DFT results

We ran r2SCAN+rVV10 on KCu2PdBr8 (P-1) and found that its closest Cu–Br contact distance is 2.34 Å, its closest Pd–Br contact distance is 2.53 Å and its closest K–Br contact distance is 3.29 Å.

When EuLuGe4N7 (P63mc) is calculated with r2SCAN meta-GGA, the closest Ge–N contact distance is 1.81 Å, the closest Lu–N contact distance is 2.28 Å and the closest Eu–N contact distance is 2.92 Å.

We ran r2SCAN meta-GGA on tetragonal MgNiRh2 (I-4m2) and found that its closest Mg–Rh contact distance is 2.65 Å and its closest Ni–Rh contact distance is 2.65 Å.

We ran r2SCAN meta-GGA on NiAsS (P213) and found that its closest As–S contact distance is 2.30 Å and its closest Ni–S contact distance is 2.35 Å.

When tetragonal Y2TiRh5B2 (P4/mbm) is calculated with r2SCAN meta-GGA, the closest Rh–B contact distance is 2.25 Å, the closest Ti–Rh contact distance is 2.71 Å and the closest Y–B contact distance is 2.74 Å.

We ran r2SCAN+U+rVV10 on monoclinic CdMn2Br6 (C2/m) and found that its closest Mn–Br contact distance is 2.70 Å and its closest Cd–Br contact distance is 2.77 Å.

When rhombohedral Ca3YRhO6 (R-3c) is calculated with r2SCAN meta-GGA, the closest Rh–O contact distance is 2.06 Å, the closest Y–O contact distance is 2.26 Å and the closest Ca–O contact distance is 2.38 Å.

When Ca2Pd6Sb3 (P-62m) is calculated with r2SCAN meta-GGA, the closest Pd–Sb contact distance is 2.59 Å and the closest Ca–Pd contact distance is 3.16 Å.